Within r2SCAN, a dilute Cu dopant in La₃V₂N₆ (space group I4/mmm) (remark: it replaces V) is found to have an enthalpy of dissolution per solute atom at saturation of 1.58 eV and a relaxation volume ΔV_rel of 3.3 Å³ per solute atom.

Within r2SCAN, a dilute Bi dopant in hexagonal Ta₂N (space group P-31m) (remark: it replaces Ta) is found to have an enthalpy of dissolution per solute atom at saturation of 5.23 eV and a relaxation volume ΔV_rel of 9.0 Å³ per solute atom.

Within r2SCAN, a dilute As dopant in β1-Cu₃Al (remark: it replaces Al) is found to have an enthalpy of dissolution per solute atom at saturation of 1.29 eV and a relaxation volume ΔV_rel of 3.4 Å³ per solute atom.

Within r2SCAN, a dilute Te dopant in Ti₃AlC₂ (space group P6₃/mmc) (remark: it replaces Al) is found to have an enthalpy of dissolution per solute atom at saturation of -0.24 eV and a relaxation volume ΔV_rel of 2.0 Å³ per solute atom.